Compound	Symmetry	Functional	Remark	Result
Zr8C7N	Fm-3m	PET-OMAD-S (machine-learned potential)	-	cell volume (Z = 4) 806.5 Å³
Nb3Ni2	I4/mmm	r²SCAN+SOC	-	cell volume 150.9 Å³; number of atoms in the cell 10
Cs2RbBi2Ta3O12	P2_1/m	r²SCAN+rVV10	-	cell volume (Z = 2) 770.8 Å³
Hg5Ga2Si2Te11	P1	r2SCAN	-	cell volume 686.2 Å³; number of atoms in the cell 20
CaIn2TiO6	R3	PBEsol	-	cell volume (hexagonal axes) 371.4 Å³; number of formula units Z 3; volume per atom 12.38 Å³
BaCaP	P4/nmm	HSE06	-	cell volume 181.6 Å³; number of atoms in the cell 6
ZrSeTe	I2_12_12_1	HSE06	-	cell volume 466.3 Å³; number of atoms in the cell 12; volume per atom 38.86 Å³
YLu2TaO7	Cmcm	SevenNet-0 (machine-learned potential)	-	cell volume 569.4 Å³; number of formula units Z 4
NaMnPaSe4	Imma	r²SCAN+rVV10	-	cell volume 730.5 Å³; number of formula units Z 4
HfGaC	P4/nmm	r2SCAN	-	cell volume (Z = 2) 98.82 Å³; volume per atom 16.47 Å³
AlIn3N2PAs	P1	r2SCAN	-	cell volume (Z = 1) 151.8 Å³
NaSbF4	P21/c	r²SCAN+rVV10	-	cell volume 351.8 Å³; number of atoms in the cell 24; volume per atom 14.66 Å³
M'-type yttrium tantalate	-	r2SCAN	-	cell volume (Z = 2) 147.2 Å³
VBN2	P-6m2	LDA	not the ground state; doubtful: it relaxed to a cell whose proportions differ from the given one's by over 8%	cell volume 37.98 Å³; number of atoms in the cell 4
Cu2GeSb2	I-42d	PBEsol	-	cell volume (Z = 4) 453.2 Å³; volume per atom 22.66 Å³
InGa3P3As	R3m	HSE06	-	cell volume (hexagonal axes) 535.1 Å³; number of formula units Z 3
fcc Ir	Fm-3m	r2SCAN	-	cell volume (4 atoms) 56.80 Å³; volume per atom 14.20 Å³
InCu2Ga3O6	C2/m	r2SCAN	-	cell volume (24 atoms) 279.2 Å³
Nb4Ru5Ag	C2/m	r²SCAN+rVV10	-	cell volume 312.3 Å³; number of formula units Z 2; volume per atom 15.61 Å³
SrPt2Ge2	P21/c	r2SCAN	-	cell volume (20 atoms) 394.8 Å³
indium phosphate	I4_1/amd	PBEsol	-	cell volume 265.7 Å³; number of formula units Z 4; volume per atom 11.07 Å³
NbRu4Mo5	P4/mmm	r2SCAN	-	cell volume (10 atoms) 152.7 Å³
NbV3W2	P3m1	r2SCAN	-	cell volume 89.48 Å³; number of formula units Z 1
Ta4RhGa	I422	HSE06	-	cell volume 202.6 Å³; number of atoms in the cell 12; volume per atom 16.88 Å³
monazite-type calcium selenate	-	r2SCAN	-	cell volume 314.4 Å³; number of formula units Z 4; volume per atom 13.10 Å³
HfTa2W4N7	C2/m	SevenNet-0 (machine-learned potential)	-	cell volume 298.4 Å³; number of formula units Z 2; volume per atom 10.66 Å³
Hf2MoIn	P4/mmm	PET-OMAD-S (machine-learned potential)	-	cell volume (Z = 1) 78.21 Å³
Cs2CeIBr5	Cm	SOGGA	-	cell volume 676.4 Å³; number of atoms in the cell 18
SnGaBr5	Immm	r2SCAN	-	cell volume 467.2 Å³; number of atoms in the cell 14
Ba2SrHf3O9	P4/mmm	PBE	-	cell volume (Z = 1) 217.9 Å³
Pt2RuAl4	R3m	PBEsol	-	cell volume (hexagonal axes, 21 atoms) 312.1 Å³
LiFeSe2	P3m1	r²SCAN+rVV10	-	cell volume (4 atoms) 91.04 Å³